Computed values

## BaMoO4 (barium molybdate) in P21/m, #11, (001) surface, 22.4 Å thick
HSE06 results
⟨d_NN⟩: 1.889 Å
film thickness (nucleus to nucleus): 20.25 Å
smallest interatomic separation: 1.737 Å

## CuMgInTe3 in Cm, #8
r2SCAN and r2SCAN+rVV10 results
remark: signs depend on the cell's orientation
Pockels tensor component r23: -5.84 pm/V
Pockels tensor component r42: -5.67 pm/V
Pockels tensor component r11: -4.69 pm/V
Pockels tensor component r21: 4.63 pm/V
Pockels tensor component r62: 4.57 pm/V
Pockels tensor component r31: 3.82 pm/V

## ordered Ba0.5Ca0.5Mg in P4/mmm, #123
r2SCAN results
electric field gradient V_zz at Ba: -4.13 ×10²¹ V/m²
Ba quadrupolar asymmetry parameter η_Q: 0.00
Ba quadrupolar coupling constant C_Q (absolute value): 23.6 MHz
max. NQR freq. (Ba): 11.8 MHz
electric field gradient V_zz at Ca: 1.02 ×10²¹ V/m²
Ca quadrupolar asymmetry parameter η_Q: 0.00

## Y2Mn3Ge4 in Cmce, #64
r2SCAN results
plasma frequency: 2.63 eV
rms Fermi velocity ⟨v_F²⟩^(1/2): 3.62 ×10⁵ m/s
ρ_0λ product: 28.2 ×10⁻¹⁶ Ω m²
lowest Drude plasma frequency: 1.94 eV
ω_p,max: 3.06 eV
ρλ along the most favorable axis: 22.6 ×10⁻¹⁶ Ω m²